{"formula": "SrCa3S4", "sg": "P4/mmm", "xc": "DFT (r2SCAN)", "mean Bader basin volume (Sr) [Å³]": 17.7, "mean Bader basin volume (Ca) [Å³]": 13.7, "mean Bader basin volume (S) [Å³]": 33.9}
{"formula": "In2SbGaAlAs5", "sg": "Cm", "case": "uniaxially strained by +4.5% along [001], zero transverse strain", "xc": "B1WC", "calculated band gap [eV]": 0.8}
{"formula": "YZn2In", "sg": "Pmma", "xc": "DFT (r2SCAN)", "field gradient Vzz (Y) [×10²¹ V/m²]": 0.70, "field gradient's asymmetry (Y)": 0.56, "field gradient Vzz (In) [×10²¹ V/m²]": -4.50, "field gradient's asymmetry (In)": 0.83, "quadrupole coupling size (In) [MHz]": 83.9, "highest NQR line (In) [MHz]": 13.2}
{"formula": "Ag3NSeO3", "sg": "R3c", "xc": "r²SCAN + spin-orbit coupling", "remark": "The undoped crystal's own electrons and holes change the coefficient by 10 μV/K or more up to 10¹⁹ per cm³ at 900 K, and the second set's often at heavier doping and lower temperature too. Those values, of which some even have their sign reversed, hang on the gap, and on giving electrons and holes the same relaxation time. r2SCAN usually makes a gap too narrow. HSE06 gives these bands a gap of 1.84 eV", "undoped conductivity over relaxation time (600 K) [×10¹⁸ per Ω m s]": 0.0015, "undoped conductivity over relaxation time (900 K) [×10¹⁸ per Ω m s]": 0.051}
{"formula": "Cu2MgSiS4", "sg": "I-42m", "case": "p-type carriers", "xc": "r²SCAN + spin-orbit coupling", "Seebeck coefficient at 600 K (doping 1e+18 per cm³) [μV/K]": 736, "Seebeck coefficient at 600 K (doping 1e+19 per cm³) [μV/K]": 538, "Seebeck coefficient at 600 K (doping 1e+20 per cm³) [μV/K]": 346, "Seebeck coefficient at 600 K (doping 1e+21 per cm³) [μV/K]": 183}
{"formula": "KClF6", "sg": "R-3", "case": "(11-20) face", "xc": "DFT (r2SCAN)", "surface energy [J/m2]": 0.1}
{"formula": "AuAlTe", "sg": "C2/m", "case": "at T = 600 K", "xc": "r²SCAN+rVV10", "median speed (heat carriers along the worst direction) [km/s]": 0.86, "median lifetime (heat carriers along the worst direction) [ps]": 13}
{"formula": "TiSi2C3", "sg": "P3m1", "xc": "hybrid DFT (HSE06)", "lowest optical phonon at the zone centre (negative if imaginary) [cm⁻¹]": 140.5}
{"formula": "rock-salt BaO", "case": "(001)-plane biaxial strain: -2.4%", "xc": "rigid-ion Morse (force field)", "energy relative to the unstrained cell [meV/atom]": 12.46, "mean in-plane stress, positive in tension [GPa]": -4.278}
{"formula": "Al-Sr-O-N glass (cation ratio Al:Sr = 65:35, N/(N+O) = 0.31)", "xc": "r²SCAN+rVV10", "remark": "a learned potential made the glass", "density [g/cm³]": 3.663, "Young's modulus [GPa]": 102, "mean coordination of the cations": 4.89, "mean bond length [Å]": 2.188, "formation energy [eV/atom]": -2.58}
{"formula": "Ba5SbP2", "sg": "I4/mcm", "xc": "r²SCAN+rVV10", "resistivity times mean free path along worst axis [×10⁻¹⁶ Ω m²]": 523, "spin polarisation of current [%]": 89}
{"formula": "K2S5", "sg": "P212121", "case": "n-type carriers", "xc": "r²SCAN + spin-orbit coupling", "highest power factor over relaxation time (300 K) [×10¹⁰ W/(m K² s)]": 8.0, "highest power factor over relaxation time (600 K) [×10¹⁰ W/(m K² s)]": 14, "highest power factor over relaxation time (900 K) [×10¹⁰ W/(m K² s)]": 17}
{"formula": "AlBiO3", "sg": "C2/m", "case": "-1% biaxial strain in the (001) plane", "xc": "DFT-PBEsol", "lowest optical phonon at the zone centre (negative if imaginary) [cm⁻¹]": 71.98}
{"formula": "NiAsO3", "sg": "P1", "xc": "spin-polarised G₀W₀@HSE06 (with r²SCAN+U's spin-orbit coupling added)", "splitting of the conduction edge between the spins by G0W0 from HSE06 with spin-orbit coupling [eV]": 0.00, "band gap by G0W0 from HSE06 with spin-orbit coupling [eV]": 5.42, "margin from the conduction edge up to the lowest empty d level by G0W0 from HSE06 with spin-orbit coupling [eV]": 0.00}
{"formula": "Ruddlesden–Popper Cs3Cd2Cl7", "xc": "r²SCAN+rVV10", "mean electron effective mass [m_e]": 0.49}
{"formula": "anti-Ruddlesden–Popper Ca4Bi2O", "case": "substitutional Li impurity at the Ca site (Li_{Ca}), 4c lattice site at (0, 0.5, 0) in reduced coordinates", "xc": "r²SCAN+rVV10 with HSE06 band edges", "transition level above valence band (0/-1) [eV]": 0.01, "transition level below conduction band (0/-1) [eV]": 1.42}
{"formula": "antiperovskite Lu3AlC", "sg": "Pm-3m", "case": "on the lattice of Lu3TlC", "xc": "DFT (r2SCAN)", "calculated band gap [eV]": 0.0}
{"formula": "Ca2ZrSnO6", "sg": "R3", "xc": "hybrid DFT (HSE06)", "electronic permittivity": 3.76, "refractive index": 1.94, "birefringence": 0.026, "reflectance below the gap": 0.102, "electronic polarisability [Å³ per formula unit]": 14.8}
{"formula": "Pd3Se2", "sg": "R32", "case": "at 2.5 GPa", "xc": "MACE-MPA-0 (machine-learned potential)", "lowest optical phonon at the zone centre (negative if imaginary) [cm⁻¹]": 89.00}
{"formula": "VFeAs2", "sg": "Pmc21", "case": "udud magnetic order", "xc": "hybrid DFT (HSE06)", "density of states within about 0.4 eV of the Fermi level [states/eV per atom]": 0.199, "largest spin moment on one atom [μB]": 2.780}
{"formula": "LaNiO3", "sg": "I4/mcm", "xc": "r²SCAN+U", "colour CIELAB (L*)": 46, "colour CIELAB (a*)": 8, "colour CIELAB (b*)": 4, "colour CIELAB (C*)": 9}
{"formula": "In2Te3", "sg": "C2/m", "xc": "r²SCAN+rVV10", "absorption of a small sphere in water (400 to 700 nm) [μm²/μm³]": 8.3, "absorption of a small sphere in water (700 to 1350 nm) [μm²/μm³]": 2.6}
{"formula": "Cr8Al", "sg": "I4/mmm", "case": "under uniaxial strain of +1% in the [001] direction", "xc": "MS2", "density of states within about 0.2 eV of the Fermi level [states/eV per atom]": 0.692}
{"formula": "Pd2AuBi2", "sg": "Immm", "xc": "DFT (r2SCAN)", "interband ε2 (3 eV)": 17, "interband ε2 (5 eV)": 6.8}
{"formula": "C11H7NO2", "sg": "P-1", "xc": "hybrid DFT (HSE06)", "calculated least direct gap [eV]": 2.75, "calculated band gap with spin-orbit coupling [eV]": 2.72}
{"formula": "Sr2GeS4", "sg": "P21/m", "case": "n-type carriers", "xc": "r²SCAN + spin-orbit coupling", "Seebeck coefficient at 900 K (doping 1e+18 per cm³) [μV/K]": -694, "Seebeck coefficient at 900 K (doping 1e+19 per cm³) [μV/K]": -496, "Seebeck coefficient at 900 K (doping 1e+20 per cm³) [μV/K]": -301, "Seebeck coefficient at 900 K (doping 1e+21 per cm³) [μV/K]": -129}
{"formula": "1T-SiTe2", "sg": "P-3m1", "xc": "optB86b-vdW", "volume [Å³/atom]": 28}
{"formula": "ZrIr2", "sg": "I41/amd", "case": "(001) face, 6.2 Å thick", "xc": "DFT (r2SCAN)", "density of states within about 0.2 eV of the Fermi level [states/eV per atom]": 1.034}
{"formula": "TaSe3", "sg": "P21/m", "xc": "r²SCAN+rVV10", "elastic constant (C46) [GPa]": 13.6}
{"formula": "BeGeAs2", "sg": "I-42d", "xc": "a thermal average over PBEsol's bands (fitted to HSE06's, with spin-orbit coupling)", "holes' conductivity mass on HSE06's bands [mₑ]": 0.359}
{"formula": "InGaSb2", "sg": "Pmm2", "xc": "hybrid DFT (HSE06)", "remark": "without LO-TO splitting", "highest zone-center phonon frequency [cm-1]": 153}
{"formula": "NaTlMoCl6", "sg": "P-31c", "xc": "r²SCAN+U+rVV10 shifted to the HSE06 gap", "calculated onset above band gap [eV]": 0.25, "onset of direct absorption at 10 per μm [eV]": 3.06, "direct absorption at 589 nm [per μm]": 0.73, "efficiency of an ideal solar cell 0.5 μm thick by direct absorption [%]": 18.8}